With r2SCAN, we obtain for wurtzite-derived Zn3MoN4 (at 300 K) a cubic-to-harmonic force ratio in percent at classical thermal displacements of 16, a Γ_4ph as a percentage of Γ_total for heat-carrying phonons of 7 and a percentage of lattice thermal conductivity from wave-like tunnelling of 1.

With r2SCAN+U, we obtain for LuWO4 (P2/c, no. 13) a vibrational Helmholtz free energy at 50 K of 66 meV per atom, a vibrational Helmholtz free energy at 100 K of 65 meV per atom, a vibrational Helmholtz free energy at 200 K of 55 meV per atom, a vibrational Helmholtz free energy at 298 K of 37 meV per atom, a vibrational Helmholtz free energy at 600 K of -52 meV per atom and a vibrational Helmholtz free energy at 1000 K of -226 meV per atom.

Calculations on Ba5Au2O8 (I4/mmm, no. 139) with r2SCAN yield a vibrational Helmholtz free energy at 50 K of 44 meV per atom, a vibrational Helmholtz free energy at 100 K of 40 meV per atom, a vibrational Helmholtz free energy at 200 K of 24 meV per atom, a vibrational Helmholtz free energy at 298 K of -3 meV per atom, a vibrational Helmholtz free energy at 600 K of -123 meV per atom and a vibrational Helmholtz free energy at 1000 K of -340 meV per atom.

With r2SCAN + SOC, we obtain for electrons in AgCuGa2Se4 (I-4, no. 82) (remark: The undoped crystal's own electrons and holes change the coefficient by 10 μV/K or more up to 10¹⁸ per cm³ at 900 K, and the second set's often at heavier doping and lower temperature too. Those values hang on the gap, and on giving electrons and holes the same relaxation time. r2SCAN usually makes a gap too narrow. HSE06 gives these bands a gap of 1.28 eV) a thermoelectric power at 300 K and a carrier density of 1e+18 cm⁻³ of -188 uV/K and a thermoelectric power at 300 K and a carrier density of 1e+19 cm⁻³ of -62 uV/K.

Calculations on Na3Ni2RuO6 (Fddd, no. 70) with r2SCAN+U yield a magnetic moment of 0.00 μB per atom.

With r2SCAN, we obtain for Ag3Ga2Al4 (P-1, no. 2) a plasma frequency ωp of 7.68 eV, a vF,rms of 11.1 ×10⁵ m/s, a bulk resistivity × electron mean free path of 9.75 ×10⁻¹⁶ Ω m², a minimum plasma frequency of 7.06 eV, a largest principal value of ωp of 8.18 eV and a resistivity scaling figure of merit ρλ for the best axis of 8.91 ×10⁻¹⁶ Ω m².

Calculations on silicon on the oxygen site in amorphous Hf18.18Si18.18N18.18O45.45 (at.%) (mean over sites) with r2SCAN (remark: the same calculation in HSE06 failed its lab check in oxides; a learned potential made the glass) yield a (2+/+) level relative to the valence band maximum of 2.26 eV, a (+/0) level relative to the valence band maximum of 1.63 eV, an acceptor ionization energy (0/−) of 2.90 eV, a (−/2−) level relative to the valence band maximum of 2.76 eV, a (2+/0) level relative to the valence band maximum of 1.95 eV and a (+/−) level relative to the valence band maximum of 2.26 eV.

Calculations on CrB2O6 (Ibam, no. 72) with r2SCAN yield a Bader partial charge averaged over Cr sites of 2.25 e, a Bader partial charge averaged over B sites of 2.45 e and a Bader partial charge averaged over O sites of -1.19 e.

Calculations on a sheet of Cu2TeBr6 (R-3, no. 148) (2 layers) with HSE06+D3 yield a surface IP of 6.73 eV.

Calculations on Li4Cl3Br (Pm-3m, no. 221) (+1.2% biaxial strain in the (001) plane) with PET-OMat-S (machine-learned potential) yield a lowest zone-centre optic mode frequency (negative when imaginary) of 66.31 cm^-1.

With r2SCAN+rVV10 shifted to the HSE06 gap, we obtain for HfP2S7 (Fddd, no. 70) a refractive index at 589 nm for light polarized along a of 2.40, a refractive index along the b axis at 589 nm of 2.54 and a nc(589 nm) of 2.65.

Calculations on Rb3NaZn2F9 (P-3m1, no. 164) with r2SCAN yield an absolute value of eQV_zz/h at the zinc nucleus of 2.57 MHz and a highest ν_NQR(Zn) of 0.770 MHz.

Calculations on W3Mo (Immm, no. 71) with PBEsol yield an electrical resistivity at 300 K of 5.2 micro-ohm cm.

With r2SCAN, we obtain for Mg2RhAg (P4/mmm, no. 123) a wavelength at the reflectance minimum of 470 nm and a minimum reflectance of the dip of 45 %.

With r2SCAN, we obtain for CeCuMgS3 (P2_1/m, no. 11) a fully spin-polarised energy range at the top of the valence band of 0.50 eV and an energy of the other spin channel's band edge above the conduction band minimum of 0.22 eV.

With r2SCAN, we obtain for La2Sc3Sn4 (P2_1/c, no. 14) a DOS at EF with SOC of 0.60 per eV per atom.

Calculations on Ti2MnCoPt2Ga2 (P-4m2, no. 115) with r2SCAN yield a mean Ti Bader volume of 9.6 Å3, a mean Mn Bader volume of 12.7 Å3, a mean Co Bader volume of 13.3 Å3, a mean Pt Bader volume of 21.8 Å3 and a mean Ga Bader volume of 13.0 Å3.

Calculations on Li6YLuP4 (C2/m, no. 12) (on the lattice of Li6YLuAs4) with WC yield a calculated band gap of 0.35 eV.

Calculations on Ce2NiB10 (Pbam, no. 55) with r2SCAN yield a ΔHf of -0.62 eV/atom.

Calculations on interstitial Cl in amorphous La2Si2O7 (mean over sites) with r2SCAN (remark: the same calculation in HSE06 failed its lab check; a learned potential made the glass) yield a (+/0) level relative to the valence band maximum of 0.87 eV, an acceptor ionization energy (0/−) of 0.36 eV and a (+/−) level relative to the valence band maximum of 0.61 eV.

With HSE06, we obtain for nitrogen substituting for oxygen in Sr6YAl(BO3)6 (R-3, no. 148) (site 18f at 0.03 0.87 0.15) a (+/0) level relative to the valence band maximum of 0.99 eV, a donor ionization energy (+/0) of 5.83 eV, an acceptor ionization energy (0/−) of 2.84 eV and a (0/−) level's depth below the conduction band minimum of 3.98 eV.

With r2SCAN + SOC, we obtain for Sr3AlSb3 (Pnma, no. 62) a valence-band spin splitting of 0.00 meV, a valence-band spin-splitting coefficient α of 0.00 eV Å, a conduction-electron spin splitting of 0.00 meV and a conduction-band spin-splitting coefficient α of 0.00 eV Å.

With r2SCAN+rVV10 and r2SCAN, we obtain for Mg2CdSeS2 (Cmc2_1, no. 36) (remark: signs depend on the cell's orientation) a piezoelectric constant e15 of -0.20 C m⁻², a piezoelectric constant e24 of -0.21 C m⁻², a piezoelectric constant e31 of -0.23 C m⁻², a piezoelectric constant e32 of -0.23 C m⁻² and a piezoelectric constant e33 of 0.52 C m⁻².

With r2SCAN, we obtain for SrGaSn (P-6m2, no. 187) a resistivity–mean free path product along the worst axis of 35.7 ×10⁻¹⁶ Ω m².